First-principles data

With HSE06, we obtain for In2SbP [P-4m2] (remark: doubtful: it includes the strain energy of another functional's geometry) an energy of mixing ΔE_mix (reference states: InP and InSb, both in space group F-43m) of 54.28 meV/atom.